Calculated properties

Formula; Symmetry; Case; Theory; Remark; Result
LaZn; Pnma; -; r2SCAN meta-GGA; -; "interband ε2 (3 eV) 7.6; interband ε2 (5 eV) 3.1"
TaPt2Cu; #47; -; DFT-LDA; -; "density of states within about 0.2 eV of the Fermi level 0.471 states/eV per atom; mean Fermi velocity 5.865 10⁵ m/s"
Ti3C2P; P63/mmc; -; r2SCAN meta-GGA; -; energy of formation -1.09 eV per atom
Ba5Hg2Sb4O2; #12; -; r2SCAN+rVV10; -; "plasma frequency 0.60 eV; rms Fermi velocity 2.38 ×10⁵ m/s; resistivity times mean free path 353 ×10⁻¹⁶ Ω m²; lowest plasma frequency 0.31 eV; highest plasma frequency 0.94 eV; resistivity times mean free path along best axis 156 ×10⁻¹⁶ Ω m²"
Ti3GaCN; #164; -; r2SCAN meta-GGA; -; "elastic constant (C11) 372 GPa; elastic constant (C12) 82.9 GPa; elastic constant (C13) 102 GPa; elastic constant (C33) 321 GPa; elastic constant (C44) 135 GPa; elastic constant (C14) 3.9 GPa"
ZnInAsSe; #160; -; a fit to the RPA's screening (on r2SCAN's bands); -; inverse range of the screening 1.17 Å⁻¹
In2CrZr2Se6; #12; -; r2SCAN+rVV10; -; "elastic constant (C44) 8.2 GPa; elastic constant (C55) 24.0 GPa; elastic constant (C66) 14.8 GPa; elastic constant (C15) -11.7 GPa; elastic constant (C25) 5.9 GPa; elastic constant (C35) -1.2 GPa"
tetragonal TiAl(101)/hexagonal Cr2AlC(0001); -; -; r2SCAN+rVV10; -; "work of separation 5.38 J/m²; shortest distance across 2.65 Å; contact potential -0.30 eV"
GaB3P2Sb2; #35; -; DFT (PBEsol); doubtful: differences from other cells or methods may come from unequal k-meshes, smearings or other settings; "mean linear thermal expansion coefficient at 300 K 4.466 10⁻⁶/K; mean Grüneisen parameter at 300 K 0.747"
ThPuBr6; #148; -; r2SCAN+U; -; "other spins edge below the valence band top 3.73 eV; other spins edge above the conduction band bottom 0.07 eV"
Dy3Co2Ge4; C2/m; -; r2SCAN meta-GGA; -; states at the Fermi level 0.46 per eV per atom
Ba3Ni2P4; #12; -; r2SCAN meta-GGA; -; "interband ε2 (3 eV) 6.9; interband ε2 (5 eV) 7.8"
Fe2RhPt6; C2/m; -; r2SCAN meta-GGA; -; computed band gap with spin-orbit coupling 0.00 eV
AcTeCl; #129; -; r2SCAN shifted to the HSE06 gap+SOC; -; "computed onset above band gap 0.71 eV; onset of direct absorption at 10 per μm 3.40 eV; direct absorption at 589 nm 1.0 per μm; efficiency of an ideal solar cell 0.5 μm thick by direct absorption 15.0 %"
Ti6CN5; #12; -; r2SCAN meta-GGA; -; "unscreened plasma energy of free electrons 5.37 eV; least unscreened plasma energy over polarisations 4.37 eV; lowest plasmon 2.34 eV; width of clear window above plasmon 0.00 eV; plasmonic quality −ε1/ε2 at 633 nm 2.1; sunlight absorbed by an opaque piece 32 %"
AgZnPO4; #4; C_O center, Wyckoff site 2a, x = 0.33, y = 0.47, z = 0.16; r2SCAN with HSE06 band edges; -; "zero phonon line (hole capture at charge -1) 2.59 eV; relaxation energy (hole capture at charge -1) 0.97 eV; mean phonon energy (hole capture at charge -1) 40 meV; classical barrier to nonradiative capture (hole capture at charge -1) 0.67 eV; emission peak if radiative (hole capture at charge -1) 1.62 eV; emission width at 300 K (hole capture at charge -1) 0.58 eV"
CdAtBr; #11; -; r2SCAN+SOC; -; "valence spin splitting 0.00 meV; valence spin splitting coefficient α 0.00 eV Å; conduction spin splitting 0.00 meV; conduction spin splitting coefficient α 0.00 eV Å"
Sr5Ti4MoO15; Cmmm; -; r2SCAN+U; -; "elastic constant (C11) 333 GPa; elastic constant (C12) 118 GPa; elastic constant (C13) 104 GPa; elastic constant (C22) 334 GPa; elastic constant (C23) 102 GPa; elastic constant (C33) 348 GPa"
K2SrCu(NO2)6(100) surface; #69; a half layer of K2O4 termination above N, from the bulk band edges; HSE06 hybrid DFT; -; surface electron affinity 3.49 eV
In2TiO5; #63; -; r2SCAN meta-GGA; -; "highest phonon frequency 823 cm-1; highest longitudinal phonon frequency at gamma 823 cm-1; mean phonon frequency 345 cm-1; Debye temperature of the mean phonon frequency 662 K; widest phonon gap 30 cm-1; zero point energy 64.2 meV/atom"
Pd5Pt6Al; Immm; -; r2SCAN meta-GGA; -; "permittivity at 633 nm (ε1) -19; permittivity at 633 nm (ε2) 22"
CaLaPdGa; F-43m; -; PET-OMat-S (machine-learned potential); -; bulk modulus 52 GPa
ordered In0.2Al0.8Sb; #44; V_Al center, 4d site at (0, 0.4, 1.0), at the chemical potential limit giving the lowest defect formation energy; r2SCAN+rVV10 with HSE06 band edges; further charges may be stable; formation energy with Fermi level in mid gap 1.78 eV
V4SnC2P; #187; -; r2SCAN meta-GGA; -; "states at the Fermi level per eV per atom of its element (V 3d) 0.97; states at the Fermi level per eV per atom of its element (Sn 5s) 0.076; states at the Fermi level per eV per atom of its element (Sn 5p) 0.16; states at the Fermi level per eV per atom of its element (C 2p) 0.067; states at the Fermi level per eV per atom of its element (P 3p) 0.060"
MgMnPd2; #123; -; r2SCAN meta-GGA; -; "magnetisation 0.89 T; spin polarisation at Fermi level -28 %"
tetragonal BaO2; #139; -; r2SCAN meta-GGA; -; "compliances at 0 K (S11 + S12) 5.57 1/TPa; compliances at 0 K (S13) -1.46 1/TPa; compliances at 0 K (S33) 8.14 1/TPa"
MnInF3; P-1; -; r2SCAN+U+rVV10; -; "electron mass (at 19° from b) 0.32 m_e; electron mass (at 12° from the normal to the ab plane) 0.62 m_e; electron mass (at 5° from a) 0.82 m_e"
NbAg4; I4/m; -; HISS; -; volume 17.4 Å³ per atom
Sc4FeAg3; P4/mmm; -; r2SCAN meta-GGA; -; site moments (Fe) 2.37 μB
ordered Mg0.2Zn0.8S; #82; -; r2SCAN+rVV10; -; "Debye mean of the sound speeds 3.20 km/s; highest sound speed in any direction 6.04 km/s; lowest sound speed in any direction 2.22 km/s; acoustic impedance of a polycrystal 20.9 MRayl; least lattice thermal conductivity at 300 K by Cahill's model 0.78 W/(m K)"
Ni2CoGa; #139; -; r2SCAN+SOC; -; spin magnetisation 0.57 T
Pb7F12Cl2; #174; V_F× center (7-fold site), 42 atoms/cell; HSE06 hybrid DFT; -; largest shift of a host atom 0.371 Å